Calculated properties

formula  symmetry  functional  result
Y4GaTe3  Cmmm, no. 65  r²SCAN+rVV10  states at the Fermi level per eV per atom of its element (Y 4d) 0.49; states at the Fermi level per eV per atom of its element (Ga 4s) 0.002; states at the Fermi level per eV per atom of its element (Ga 4p) 0.28; states at the Fermi level per eV per atom of its element (Te 5s) 0.003; states at the Fermi level per eV per atom of its element (Te 5p) 0.069
Y3ZnSi2  Pnma, no. 62  r2SCAN meta-GGA  states at the Fermi level per eV per atom of its element (Y 4d) 0.68; states at the Fermi level per eV per atom of its element (Zn 3d) 0.015; states at the Fermi level per eV per atom of its element (Si 3p) 0.13
Ba4La3YTe8  R-3m, no. 166  r²SCAN+rVV10  states at the Fermi level per eV per atom of its element (Ba 5d) 0.52; states at the Fermi level per eV per atom of its element (La 5d) 1.02; states at the Fermi level per eV per atom of its element (La 4f) 0.17; states at the Fermi level per eV per atom of its element (Y 4d) 1.02; states at the Fermi level per eV per atom of its element (Te 5s) 0.003; states at the Fermi level per eV per atom of its element (Te 5p) 0.061
BaPd6In4  P-6m2, no. 187  r2SCAN meta-GGA  states at the Fermi level per eV per atom of its element (Ba 5d) 0.54; states at the Fermi level per eV per atom of its element (Pd 4d) 0.23; states at the Fermi level per eV per atom of its element (In 5s) 0.072; states at the Fermi level per eV per atom of its element (In 5p) 0.46
SrPt5Ge2  Immm, no. 71  r2SCAN meta-GGA  states at the Fermi level per eV per atom of its element (Sr 4d) 0.31; states at the Fermi level per eV per atom of its element (Pt 5d) 0.23; states at the Fermi level per eV per atom of its element (Ge 4s) 0.030; states at the Fermi level per eV per atom of its element (Ge 4p) 0.30
Cu2AsCl6  C2/c, no. 15  r²SCAN+U+rVV10  states at the Fermi level per eV per atom of its element (Cu 3d) 0.92; states at the Fermi level per eV per atom of its element (As 4s) 0.004; states at the Fermi level per eV per atom of its element (As 4p) 0.024; states at the Fermi level per eV per atom of its element (Cl 3p) 0.21
Fe5NiAl6  Cmmm, no. 65  r2SCAN meta-GGA  states at the Fermi level per eV per atom of its element (Fe 3d) 0.71; states at the Fermi level per eV per atom of its element (Ni 3d) 0.25; states at the Fermi level per eV per atom of its element (Al 3p) 0.13
Lu2Zn17  P63/mmc  r2SCAN meta-GGA  states at the Fermi level per eV per atom of its element (Lu 5d) 0.78; states at the Fermi level per eV per atom of its element (Lu 4f) 0.001; states at the Fermi level per eV per atom of its element (Zn 3d) 0.007
CrB-type SrSi  Cmcm  r2SCAN meta-GGA  states at the Fermi level per eV per atom of its element (Sr 4d) 0.35; states at the Fermi level per eV per atom of its element (Si 3p) 0.13
Y5In4  P63/mcm, no. 193  r2SCAN meta-GGA  states at the Fermi level per eV per atom of its element (Y 4d) 0.77; states at the Fermi level per eV per atom of its element (In 5s) 0.016; states at the Fermi level per eV per atom of its element (In 5p) 0.27
RhPtGe2  P21/m, no. 11  r2SCAN meta-GGA  states at the Fermi level per eV per atom of its element (Rh 4d) 0.16; states at the Fermi level per eV per atom of its element (Pt 5d) 0.087; states at the Fermi level per eV per atom of its element (Ge 4s) 0.023; states at the Fermi level per eV per atom of its element (Ge 4p) 0.11
ordered Zr4.5Ti0.5In  P4/mmm, no. 123  r2SCAN meta-GGA  states at the Fermi level per eV per atom of its element (Zr 4d) 0.86; states at the Fermi level per eV per atom of its element (Ti 3d) 1.05; states at the Fermi level per eV per atom of its element (In 5s) 0.030; states at the Fermi level per eV per atom of its element (In 5p) 0.30
Sc2Mg2CuAuZn2  P-4m2, no. 115  r2SCAN meta-GGA  states at the Fermi level per eV per atom of its element (Sc 3d) 1.13; states at the Fermi level per eV per atom of its element (Cu 3d) 0.088; states at the Fermi level per eV per atom of its element (Au 5d) 0.088; states at the Fermi level per eV per atom of its element (Zn 3d) 0.011
NbNi4B2  Cmmm, no. 65  r2SCAN meta-GGA  states at the Fermi level per eV per atom of its element (Nb 4d) 0.92; states at the Fermi level per eV per atom of its element (Ni 3d) 0.88; states at the Fermi level per eV per atom of its element (B 2p) 0.19
Ca3Rh2Sb3  Cmcm, no. 63  r2SCAN meta-GGA  states at the Fermi level per eV per atom of its element (Ca 3d) 0.27; states at the Fermi level per eV per atom of its element (Rh 4d) 0.64; states at the Fermi level per eV per atom of its element (Sb 5s) 0.024; states at the Fermi level per eV per atom of its element (Sb 5p) 0.37
TiCu6Zn  C2/m, no. 12  r2SCAN meta-GGA  states at the Fermi level per eV per atom of its element (Ti 3d) 1.10; states at the Fermi level per eV per atom of its element (Cu 3d) 0.087; states at the Fermi level per eV per atom of its element (Zn 3d) 0.007
NbMn3Rh4  P4/mmm, no. 123  r2SCAN meta-GGA  states at the Fermi level per eV per atom of its element (Nb 4d) 0.42; states at the Fermi level per eV per atom of its element (Mn 3d) 0.11; states at the Fermi level per eV per atom of its element (Rh 4d) 0.16
Ta2MoRh  P4/mmm, no. 123  r2SCAN meta-GGA  states at the Fermi level per eV per atom of its element (Ta 5d) 0.63; states at the Fermi level per eV per atom of its element (Mo 4d) 0.27; states at the Fermi level per eV per atom of its element (Rh 4d) 0.64
TmNiAl4  Cmcm  r2SCAN meta-GGA  states at the Fermi level per eV per atom of its element (Tm 5d) 0.49; states at the Fermi level per eV per atom of its element (Ni 3d) 0.25; states at the Fermi level per eV per atom of its element (Al 3p) 0.20
TiNb6Pt  Amm2, no. 38  r2SCAN meta-GGA  states at the Fermi level per eV per atom of its element (Ti 3d) 1.18; states at the Fermi level per eV per atom of its element (Nb 4d) 0.86; states at the Fermi level per eV per atom of its element (Pt 5d) 0.25
Sc4PdZn3  P4/mmm, no. 123  r2SCAN meta-GGA  states at the Fermi level per eV per atom of its element (Sc 3d) 1.03; states at the Fermi level per eV per atom of its element (Pd 4d) 0.16; states at the Fermi level per eV per atom of its element (Zn 3d) 0.020
HfPt2Ga2  Pmmn  r2SCAN meta-GGA  states at the Fermi level per eV per atom of its element (Hf 5d) 0.65; states at the Fermi level per eV per atom of its element (Pt 5d) 0.25; states at the Fermi level per eV per atom of its element (Ga 4s) 0.044; states at the Fermi level per eV per atom of its element (Ga 4p) 0.32
La5In2Si  Pbam, no. 55  r2SCAN meta-GGA  states at the Fermi level per eV per atom of its element (La 5d) 0.78; states at the Fermi level per eV per atom of its element (La 4f) 0.097; states at the Fermi level per eV per atom of its element (In 5s) 0.025; states at the Fermi level per eV per atom of its element (In 5p) 0.52; states at the Fermi level per eV per atom of its element (Si 3p) 0.38
ScHfZr4Si4  P4/m, no. 83  r2SCAN meta-GGA  states at the Fermi level per eV per atom of its element (Sc 3d) 0.94; states at the Fermi level per eV per atom of its element (Hf 5d) 0.92; states at the Fermi level per eV per atom of its element (Zr 4d) 0.80; states at the Fermi level per eV per atom of its element (Si 3p) 0.088
V6MoCr3  P21/m, no. 11  r2SCAN meta-GGA  states at the Fermi level per eV per atom of its element (V 3d) 0.95; states at the Fermi level per eV per atom of its element (Mo 4d) 0.44; states at the Fermi level per eV per atom of its element (Cr 3d) 0.68
La2ScPd4Si3  P-4m2, no. 115  r2SCAN meta-GGA  states at the Fermi level per eV per atom of its element (La 5d) 1.07; states at the Fermi level per eV per atom of its element (La 4f) 0.099; states at the Fermi level per eV per atom of its element (Sc 3d) 1.06; states at the Fermi level per eV per atom of its element (Pd 4d) 0.32; states at the Fermi level per eV per atom of its element (Si 3p) 0.61
Ti12Sb3Te  Pmmm, no. 47  r2SCAN meta-GGA  states at the Fermi level per eV per atom of its element (Ti 3d) 0.89; states at the Fermi level per eV per atom of its element (Sb 5s) 0.005; states at the Fermi level per eV per atom of its element (Sb 5p) 0.062; states at the Fermi level per eV per atom of its element (Te 5s) 0.005; states at the Fermi level per eV per atom of its element (Te 5p) 0.056
Y3Ni2Cu9  Immm, no. 71  r2SCAN meta-GGA  states at the Fermi level per eV per atom of its element (Y 4d) 0.73; states at the Fermi level per eV per atom of its element (Ni 3d) 0.51; states at the Fermi level per eV per atom of its element (Cu 3d) 0.089
NbNi4  Imma, no. 74  r2SCAN meta-GGA  states at the Fermi level per eV per atom of its element (Nb 4d) 0.39; states at the Fermi level per eV per atom of its element (Ni 3d) 0.32
Sr2Cu7  R-3m, no. 166  r2SCAN meta-GGA  states at the Fermi level per eV per atom of its element (Sr 4d) 0.69; states at the Fermi level per eV per atom of its element (Cu 3d) 0.097
Sr2Pt5Ag5  Pmmm, no. 47  r2SCAN meta-GGA  states at the Fermi level per eV per atom of its element (Sr 4d) 0.12; states at the Fermi level per eV per atom of its element (Pt 5d) 0.41; states at the Fermi level per eV per atom of its element (Ag 4d) 0.042
Mg2Au3Zn  P4/mmm, no. 123  r2SCAN meta-GGA  states at the Fermi level per eV per atom of its element (Au 5d) 0.048; states at the Fermi level per eV per atom of its element (Zn 3d) 0.004